Simulation summary

[r2SCAN+U+rVV10] Tl6VBr8 (Fm-3m): calculated energy band gap = 1.76 eV
[MS0] V6C3O (R3): D(E) averaged from about 0.2 eV below to about 0.2 eV above EF = 0.464 states/eV per atom
[r2SCAN] Pd14ZnBi (P4/mmm): ħω_p = 3.75 eV, Fermi velocity vF (rms) = 2.74 ×10⁵ m/s, ρλ = 11.1 ×10⁻¹⁶ Ω m², plasma frequency along the direction where it is lowest = 3.55 eV, highest plasma frequency ωp in any direction = 3.84 eV, ρλ along the most favorable axis = 10.8 ×10⁻¹⁶ Ω m²
[r2SCAN] Pt2AuZn7 (P3m1): ρ × λ (worst axis) = 15.5 ×10⁻¹⁶ Ω m²
[r2SCAN] Ti2Ir5GaB2 (P4/mbm): formation energy per atom = -0.72 eV/atom
[r2SCAN] Ti11Co4Pt9 (P2/m): density of states at the Fermi level with spin-orbit coupling = 0.58 per eV per atom, SOC-corrected cohesive energy = 5.63 eV/atom
[MACE-MPA-0 (machine-learned potential)] UNi2Al3 (P6/mmm) (remark: not the ground state): mean atomic volume = 15.6 Å³/atom
[r2SCAN+U] Ac2BiNiO6 (C2/m): μ_Bi = -0.09 μ_B, μ_Ni = 1.59 μ_B
[r2SCAN+rVV10 with HSE06 band edges] trigonal trimagnesium diantimonide, Mg_i, at the allowed chemical potentials that minimize its formation energy (remark: further charges may be stable): E_f(q = +2, EF = E_VBM) = 0.21 eV, E_f(q = +1, EF = E_VBM) = 0.82 eV, E_f(q = 0, EF = E_VBM) = 1.43 eV
[r2SCAN+rVV10] Cs4BrCl3 (Pm-3m): VB1–VB2 splitting = 0.00 eV
[optB88-vdW] ScHI2 (R3m), +4.5% [1-100]/[0001] shear strain: mh* (harmonic average over directions) = 0.867 mₑ
[r2SCAN+rVV10 with HSE06 band edges] Ge8Se7S (P-1), N_S, at the allowed chemical potentials that minimize its formation energy (remark: further charges may be stable): E_f(q = +1, EF = E_VBM) = 2.50 eV, E_f(q = 0, EF = E_VBM) = 2.30 eV, E_f(q = -1, EF = E_VBM) = 2.48 eV
[r2SCAN] K2Na3TlO4 (Pnnm): shortest Tl–O distance = 2.15 Å, shortest Na–O distance = 2.21 Å, shortest K–O distance = 2.76 Å
[r2SCAN+rVV10] Sr2NiSb2 (C2/m): spectral position of the reflectivity minimum = 430 nm, dip reflectivity R_dip = 29 %
[r2SCAN] Y5CoIn2 (Pbam): Y 4d projected DOS at the Fermi level (states/eV per Y atom) = 0.56, Co 3d projected DOS at the Fermi level (states/eV per Co atom) = 0.18, In 5s projected DOS at the Fermi level (states/eV per In atom) = 0.010, In 5p projected DOS at the Fermi level (states/eV per In atom) = 0.34
[r2SCAN+U+rVV10] chalconatronite (Na2Cu(CO3)2·3H2O): number of 3d electrons per copper atom in filled states = 9.2, occupied Cu 3d band centre relative to the VBM = -3.12 eV, number of 1s electrons per hydrogen atom in filled states = 0.4, occupied H 1s band centre relative to the VBM = -7.36 eV, number of 2p electrons per carbon atom in filled states = 1.4, occupied C 2p band centre relative to the VBM = -6.30 eV
[r2SCAN] La2Pt3Ge (01-15) surface (R-3m): surface energy per unit area = 1.02 J/m²
[r2SCAN+D3(BJ)] HfSnSe3S (Cm): mh* (harmonic average over directions) = 0.334 mₑ, highest Gamma-point phonon wavenumber of the calculated cell = 311.0 cm-1, formation energy referenced to the P3m1 phases of HfSnS4 and HfSnSe4 = 4.493 meV atom⁻¹
[r2SCAN with HSE06 band edges] SrZnAsF (P4/nmm), La_Sr, at the allowed chemical potentials that minimize its formation energy (remark: further charges may be stable): E_f(q = +1, EF = E_VBM) = -0.69 eV, E_f(q = 0, EF = E_VBM) = 0.80 eV
[HSE06] amorphous O66.67Si33.33, P_O (remark: this method failed its lab check; a learned potential made the glass; HSE06 spreads holes too much in silica): std. dev. of the +1/0 charge transition level (above VBM, over sites) = 0.42 eV, std. dev. of the 0/-1 charge transition level (above VBM, over sites) = 0.11 eV
[r2SCAN+rVV10 with HSE06 band edges] Pnma YF3(010) on P21/m ZrSe3(001): hole barrier from YF3 into ZrSe3 = -5.17 eV, electron barrier from ZrSe3 into YF3 = 4.20 eV
[WC] RbLi2InBr5Cl (P1), under an applied pressure of 1 GPa: mean atomic volume = 28.9 Å³/atom
[r2SCAN+rVV10] vertical ZrSe2/MoSe2 heterostructure of monolayers: interface binding energy = 15.6 meV/Å^2, interlayer distance d = 3.50 Å, interface dipole (ID) = 0.0757 eV
[r2SCAN shifted to the HSE06 gap + spin-orbit coupling] CsTlMgBr4 (P21/m): photon energy at which the direct absorption coefficient reaches 1 μm⁻¹ = 4.22 eV, calculated absorption onset energy minus bandgap = 0.16 eV, photon energy at which the direct absorption coefficient reaches 10 μm⁻¹ = 4.54 eV, α_direct at λ = 589 nm = 0.00 per μm, η_max of an ideal 0.5 μm thick solar cell (direct transitions only) = 0.0 %